1. GdNpTe₄ in P4mm: time-dependent r²SCAN main EELS peak energy (TDDFT) 16.5 eV
2. Zr6BI12 in R-3: time-dependent r²SCAN main EELS peak energy (TDDFT) 18.0 eV
3. MgAl₂S₄ in Pnma: time-dependent r²SCAN main EELS peak energy (TDDFT) 19.3 eV